GaNi₆Cr (P4/mmm) was studied in DFT-r2SCAN, where its total magnetic moment equals 1.4 μB per formula unit.

Within r2SCAN+U, Cs3MnO3 (P-1) is found to have a magnetic moment of 0.00 μB per formula unit.

Within DFT-r2SCAN, Mn₃SeS₂ (Cmc2₁) is found to have a magnetic moment of 0.00 μB per formula unit.

ZrYAs (P4/nmm) was studied in DFT-r2SCAN, where its magnetic moment per formula unit equals 0.57 μB.

TiVTe4 (P2/m) was studied in rVV10, where its magnetic moment equals 1.41 μB per formula unit.

Within DFT-r2SCAN, Zn₂SiS₂ (R3m) is found to have a magnetic moment of 0.00 μB per formula unit.

Within WC, L12 Pd₃Cr (remark: not the ground state) is found to have a magnetic moment per formula unit of 2.63 μB.

Within r2SCAN+rVV10, RuAgO₃ (R-3c) is found to have a magnetic moment of 0.00 μB per formula unit.

Within DFT-r2SCAN, NdH₂O₂Cl (P2₁/m) (remark: other calculations of this phase find no net moment) is found to have a magnetic moment of 3.0 μB/formula unit.

Cu4WO5 (P42/mcm) was studied in DFT-r2SCAN, where its magnetic moment equals 0.00 μB per formula unit.

SrB₂C₄ (Cmcm) was studied in DFT-r2SCAN, where its total spin moment per formula unit equals 0.00 μB.

Fe₆SiGe₂ (P-62m) was studied in BEEF-vdW, where its net magnetic moment per formula unit equals 12.06 μB.

Within DFT-r2SCAN, Sc₆Sb₂SeBr₆ (P-31m) is found to have a net magnetic moment of 0.00 μB per formula unit.

OsAsTe (P2₁/c) was studied in DFT-r2SCAN, where its total magnetic moment equals 0.00 μB/formula unit.

Within DFT-r2SCAN, Sn₃PdZr₅ (P6₃/mcm) is found to have a magnetic moment of 0.00 μB/formula unit.

Pb₂FeSb (C2/m) was studied in r2SCAN+rVV10 (remark: the magnetic order is undecided), where its total magnetic moment equals 2.7 μB per formula unit.